crystal	symmetry	system	theory	surface energy [J m-2]
Sc4Hf2Tc3Al3	P-3m1, no. 164	(10-11)-oriented surface	r²SCAN	1.90